DFT results

With r²SCAN, we obtain for FeTi2Ge2 (P4/mbm) (remark: doubtful) a unit cell volume of 151.1 Å³, a number of atoms in the cell of 10 and a volume per atom of 15.11 Å³.

With PET-OMAD-S (machine-learned potential), we obtain for Sr2RuGa (R3m) a unit cell volume (hexagonal axes, 12 atoms) of 385.9 Å³ and a volume per atom of 32.16 Å³.

With r²SCAN, we obtain for rock-salt RbF (Fm-3m) a unit cell volume of 176.9 Å³ and a number of atoms in the cell of 8.

With r2SCAN+rVV10, we obtain for Sr7PbS8 (Fm-3m) a unit cell volume (Z = 4) of 1736 Å³.

With PET-MAD-S 1.6 (machine-learned potential), we obtain for Fr3KBr4 (Cmmm) (remark: doubtful: it relaxed to a cell whose proportions differ from the given one's by over 8%) a unit cell volume (Z = 2) of 763.6 Å³.

Calculations on WP (P-6m2) with PET-OMat-S (machine-learned potential) yield a unit cell volume (Z = 1) of 29.21 Å³ and a volume per atom of 14.60 Å³.

Calculations on SrSeO3 (P2_1/m) with PBEsol yield a unit cell volume of 150.4 Å³, a number of atoms in the cell of 10 and a volume per atom of 15.04 Å³.

Calculations on HfTi2N3 (I4/mmm) with r²SCAN yield a unit cell volume (12 atoms) of 124.1 Å³.

With PBEsol, we obtain for hexagonal Gd2O2S (P-3m1) a unit cell volume (5 atoms) of 83.37 Å³.

With r2SCAN+rVV10, we obtain for Pd2ZrTe2 (I-42d) a unit cell volume (Z = 4) of 491.8 Å³.

Calculations on Ac2Ti2O7 (Fd-3m) with r2SCAN+U yield a unit cell volume (Z = 8) of 1205 Å³.

Calculations on V4O5 (I4/m) with r²SCAN yield a unit cell volume of 179.1 Å³ and a number of formula units Z of 2.